At the r2SCAN+U level, trigonal CsPuVCl6 (P312) shows an average Bader volume per Cs atom of 39.5 Å3, an average Bader volume per Pu atom of 20.7 Å3, an average Bader volume per V atom of 11.6 Å3 and an average Bader volume per Cl atom of 33.6 Å3. At the r2SCAN level, orthorhombic CaHf2ZrN4 (Imma) shows an average Bader volume per Ca atom of 10.5 Å3, an average Bader volume per Hf atom of 11.0 Å3, an average Bader volume per Zr atom of 12.2 Å3 and an average Bader volume per N atom of 13.3 Å3. At the r2SCAN level, rhombohedral Cs3Rb4KF8 (R-3m) shows an average Bader volume per Cs atom of 34.7 Å3, an average Bader volume per Rb atom of 26.7 Å3, an average Bader volume per K atom of 21.8 Å3 and an average Bader volume per F atom of 18.4 Å3. According to r2SCAN, orthorhombic SrCaPdAu (Amm2) has an average Bader volume per Sr atom of 19.9 Å3, an average Bader volume per Ca atom of 15.6 Å3, an average Bader volume per Pd atom of 34.2 Å3 and an average Bader volume per Au atom of 35.5 Å3. According to r2SCAN, hexagonal Y3NiAl3Ge2 (P-62m) has an average Bader volume per Y atom of 15.7 Å3, an average Bader volume per Ni atom of 23.7 Å3, an average Bader volume per Al atom of 14.5 Å3 and an average Bader volume per Ge atom of 29.6 Å3. According to r2SCAN, triclinic Ho2Au5F21 (P-1) has an average Bader volume per Ho atom of 12.0 Å3, an average Bader volume per Au atom of 18.4 Å3 and an average Bader volume per F atom of 13.7 Å3. According to r2SCAN, CuAu2 (C2/m) has an average Bader volume per Cu atom of 11.1 Å3 and an average Bader volume per Au atom of 17.8 Å3. According to r2SCAN, ScMgCu2 (P4/mmm) has an average Bader volume per Sc atom of 11.2 Å3, an average Bader volume per Mg atom of 6.2 Å3 and an average Bader volume per Cu atom of 23.7 Å3. According to r2SCAN+rVV10, rhombohedral Cs3Y3PuS8 (R-3m) has an average Bader volume per Cs atom of 36.4 Å3, an average Bader volume per Y atom of 14.6 Å3, an average Bader volume per Pu atom of 18.8 Å3 and an average Bader volume per S atom of 33.2 Å3. According to r2SCAN+rVV10, monoclinic Ba2Pd2As (C2/m) has an average Bader volume per Ba atom of 28.7 Å3, an average Bader volume per Pd atom of 28.5 Å3 and an average Bader volume per As atom of 26.9 Å3. At the r2SCAN level, monoclinic Ba3SrPa2O9 (C2) shows an average Bader volume per Ba atom of 24.9 Å3, an average Bader volume per Sr atom of 16.4 Å3, an average Bader volume per Pa atom of 15.7 Å3 and an average Bader volume per O atom of 15.7 Å3. According to r2SCAN+rVV10, Tl2MgCdBr6 (R-3) has an average Bader volume per Tl atom of 32.4 Å3, an average Bader volume per Mg atom of 5.9 Å3, an average Bader volume per Cd atom of 16.5 Å3 and an average Bader volume per Br atom of 35.1 Å3. According to r2SCAN, cubic MgZrPtAg (F-43m) has an average Bader volume per Mg atom of 5.7 Å3, an average Bader volume per Zr atom of 13.9 Å3, an average Bader volume per Pt atom of 29.6 Å3 and an average Bader volume per Ag atom of 22.6 Å3. At the r2SCAN level, monoclinic Fe2CoRh8 (C2/m) shows an average Bader volume per Fe atom of 10.1 Å3, an average Bader volume per Co atom of 10.4 Å3 and an average Bader volume per Rh atom of 14.5 Å3. According to r2SCAN, tetragonal Ba2RhPtGe (P4/nmm) has an average Bader volume per Ba atom of 29.3 Å3, an average Bader volume per Rh atom of 20.3 Å3, an average Bader volume per Pt atom of 39.2 Å3 and an average Bader volume per Ge atom of 26.2 Å3. At the r2SCAN level, tetragonal HfVSi (I4/mmm) shows an average Bader volume per Hf atom of 14.8 Å3, an average Bader volume per V atom of 12.2 Å3 and an average Bader volume per Si atom of 20.8 Å3. According to r2SCAN, monoclinic ordered PtIn0.5Ga0.5 (P21/m) has an average Bader volume per Pt atom of 21.8 Å3, an average Bader volume per In atom of 17.3 Å3 and an average Bader volume per Ga atom of 12.2 Å3. According to r2SCAN, orthorhombic Au8Zn3Al2 (Cmmm) has an average Bader volume per Au atom of 22.1 Å3, an average Bader volume per Zn atom of 11.4 Å3 and an average Bader volume per Al atom of 6.4 Å3. At the r2SCAN level, monoclinic Cs4KReO6 (C2/m) shows an average Bader volume per Cs atom of 32.3 Å3, an average Bader volume per K atom of 21.3 Å3, an average Bader volume per Re atom of 8.9 Å3 and an average Bader volume per O atom of 15.4 Å3. At the r2SCAN level, monoclinic Sr2CaUN4 (P2/m) shows an average Bader volume per Sr atom of 17.5 Å3, an average Bader volume per Ca atom of 12.2 Å3, an average Bader volume per U atom of 15.9 Å3 and an average Bader volume per N atom of 16.8 Å3. At the r2SCAN level, RaAlH5 (Pna21) shows an average Bader volume per Ra atom of 29.3 Å3, an average Bader volume per Al atom of 4.6 Å3 and an average Bader volume per H atom of 10.8 Å3. According to r2SCAN+rVV10, monoclinic TlScP2S7 (C2) has an average Bader volume per Tl atom of 32.7 Å3, an average Bader volume per Sc atom of 10.2 Å3, an average Bader volume per P atom of 10.0 Å3 and an average Bader volume per S atom of 28.7 Å3. According to r2SCAN, orthorhombic LaCuS2 (Pnma) has an average Bader volume per La atom of 21.4 Å3, an average Bader volume per Cu atom of 13.9 Å3 and an average Bader volume per S atom of 29.1 Å3. According to r2SCAN+rVV10, orthorhombic Ba2SrBi2 (Cmc21) has an average Bader volume per Ba atom of 34.1 Å3, an average Bader volume per Sr atom of 23.3 Å3 and an average Bader volume per Bi atom of 67.3 Å3. At the r2SCAN level, orthorhombic Pd13Bi3 (Amm2) shows an average Bader volume per Pd atom of 16.3 Å3 and an average Bader volume per Bi atom of 18.5 Å3. According to r2SCAN, tetragonal Sr2RhPd3Sb4 (P-4m2) has an average Bader volume per Sr atom of 19.4 Å3, an average Bader volume per Rh atom of 22.5 Å3, an average Bader volume per Pd atom of 22.5 Å3 and an average Bader volume per Sb atom of 25.8 Å3. According to r2SCAN, monoclinic NaGa(SO4)2 (C2/m) has an average Bader volume per Na atom of 9.0 Å3, an average Bader volume per Ga atom of 6.7 Å3, an average Bader volume per S atom of 3.5 Å3 and an average Bader volume per O atom of 14.9 Å3. At the r2SCAN level, AcCuS2 (P21/c) shows an average Bader volume per Cu atom of 15.6 Å3, an average Bader volume per Ac atom of 24.1 Å3 and an average Bader volume per S atom of 27.7 Å3. According to r2SCAN, orthorhombic Sc12Co5Te (Immm) has an average Bader volume per Sc atom of 14.2 Å3, an average Bader volume per Co atom of 28.5 Å3 and an average Bader volume per Te atom of 39.2 Å3. According to r2SCAN+U+rVV10, monoclinic Rb3Ni2Cl8 (C2) has an average Bader volume per Rb atom of 27.7 Å3, an average Bader volume per Ni atom of 11.9 Å3 and an average Bader volume per Cl atom of 32.6 Å3. According to r2SCAN, tetragonal BaPd2Zn2 (I4/mmm) has an average Bader volume per Ba atom of 25.3 Å3, an average Bader volume per Pd atom of 22.2 Å3 and an average Bader volume per Zn atom of 17.4 Å3. At the r2SCAN level, tetragonal Ce2Hf2O5S2 (I4/mmm) shows an average Bader volume per Ce atom of 17.7 Å3, an average Bader volume per Hf atom of 10.9 Å3, an average Bader volume per O atom of 16.1 Å3 and an average Bader volume per S atom of 25.1 Å3.